DFT results

film of P6<sub>3</sub>/mmc Be(10-11) on Ia-3 Lu<sub>2</sub>O<sub>3</sub>(110) by r2SCAN+rVV10 → minimum atom–atom distance between film and substrate 1.54 Å, interface dipole potential 3.01 eV
film of Fm-3m VN(100) on C2/m Sc<sub>2</sub>Si<sub>2</sub>O<sub>7</sub>(010) by r2SCAN+rVV10 → minimum atom–atom distance between film and substrate 2.07 Å, interface dipole potential 0.35 eV
film of Fm-3m ThP(100) on Pnma LaInO<sub>3</sub>(001) by r2SCAN+rVV10 → minimum atom–atom distance between film and substrate 2.17 Å, interface dipole potential -0.15 eV
Fm-3m SnF3(100) on Fd-3m Si(100) by r2SCAN+rVV10 → minimum atom–atom distance between film and substrate 1.65 Å
film of C2/m Ni<sub>3</sub>Sn<sub>4</sub>(100) on Pbcm TlF(100) by r2SCAN+rVV10 → minimum atom–atom distance between film and substrate 1.95 Å
I4/mcm Ta5Si3(110) on P3121 AlAsO4(10-12), fit 2 by r2SCAN+rVV10 → minimum atom–atom distance between film and substrate 1.91 Å
film of P4/nmm ZrSiSe(001) on P2/c ZnWO<sub>4</sub>(110) by r2SCAN+rVV10 → minimum atom–atom distance between film and substrate 2.94 Å, interface dipole potential -0.20 eV
film of Pm-3m MgPd(100) on P2<sub>1</sub>/c As<sub>2</sub>Se<sub>3</sub>(010), fit 2 by r2SCAN+rVV10 → minimum atom–atom distance between film and substrate 2.40 Å, interface dipole potential -0.272 eV
film of Fm-3m Ir<sub>2</sub>P(100) on F-43m ZnTe(100) by r2SCAN+rVV10 → minimum atom–atom distance between film and substrate 2.52 Å, interface dipole potential -0.80 eV
P6/mmm TaB2(10-11) on Fm-3m CaF2(110) by r2SCAN+rVV10 → minimum atom–atom distance between film and substrate 2.14 Å, interface dipole potential 2.23 eV
film of Fm-3m LaTe(100) on Pna2<sub>1</sub> CdP<sub>2</sub>(010) by r2SCAN+rVV10 → minimum atom–atom distance between film and substrate 2.71 Å, interface dipole potential -0.523 eV
film of Pmmn Cu<sub>3</sub>Sn(100) on P-3m1 HfS<sub>2</sub>(0001) by r2SCAN+rVV10 → minimum atom–atom distance between film and substrate 2.62 Å, interface dipole potential -0.52 eV